First-principles data

[r2SCAN] Mg3NiGa3 (C2/m, #12), (113) surface plane, without spin polarization: γ_surf = 0.9 J m-2
[r2SCAN] CaAu3Al7 (R-3c, #167), (11-23) surface plane: γ_surf = 1.1 J m-2
[r²SCAN+rVV10] ZnInGeAs3 (I-42d), (105) surface: γ_surf = 0.8 J m-2
[r2SCAN] Zr5AgIn2 (I4/mcm, #140), (210) surface plane: γ_surf = 1.6 J m-2